Computed values

formula; symmetry; method; Debye temperature from elastic constants [K]
monoclinic GaB₃NPAs₂; Cm; GFN1-xTB (tight binding); 592.5
cubic MoTa₂Ti; Fm3̄m; PET-OMat-S (machine-learned potential); 231.1
monoclinic LuLaNSeF; C2/m; PET-MAD-S 1.6 (machine-learned potential); 257.5
rhombohedral Ca₄P₂BrI; R3̄m; DFT-PBEsol; 293.4
cubic Sc₄PN₃; Pm3̄m; DFT-PBEsol; 768.1
Mg2AgAlTe4; I-42m; DFT (r2SCAN); 194.0
In2B2PSb3; P3m1; DFT-PBEsol; 255.6
tetragonal La₂Mg; I4/mmm; hybrid DFT (HSE06); 190.7